Formula  Space group  Method  Remark  Total spin moment [μB/formula unit]
MoNb2Se4Te2  P3m1  rVV10  another spin order may be lower  0.99
Sr6As3F  Cmc2_1  r²SCAN+rVV10  -  1.77